{"compound": "SnLaMg₂Ge", "space_group": "I4mm", "method": "GGA-PBEsol", "volume of the conventional unit cell [Å³]": 239.5, "number of atoms in the cell": 10}
{"compound": "YRbS₂", "space_group": "P-3m1", "method": "SOGGA", "volume of the conventional unit cell (Z = 1) [Å³]": 106.0, "volume per atom [Å³]": 26.51}
{"compound": "La2HfZn3In6", "space_group": "C2/m", "method": "PET-MAD-S 1.6 (machine-learned potential)", "volume of the conventional unit cell (Z = 2) [Å³]": 560.0}
{"compound": "hafnium metal", "space_group": "Pm-3n", "method": "SevenNet-l3i5 (machine-learned potential)", "volume of the conventional unit cell [Å³]": 175.3, "number of atoms in the cell": 8}
{"compound": "Ti2AlSi3", "space_group": "Amm2", "method": "r²SCAN", "volume of the conventional unit cell (Z = 2) [Å³]": 174.4, "volume per atom [Å³]": 14.53}
{"compound": "Mn2SnS6", "space_group": "C2/m", "method": "rVV10", "volume of the conventional unit cell [Å³]": 360.7, "number of formula units Z": 2, "volume per atom [Å³]": 20.04}
{"compound": "TiLi₂Cs₂Se₄", "space_group": "P4₂/mcm", "method": "r²SCAN+rVV10", "volume of the conventional unit cell (Z = 2) [Å³]": 533.9}
{"compound": "In2MoO6", "space_group": "I-42m", "method": "LAK", "volume of the conventional unit cell (18 atoms) [Å³]": 237.6}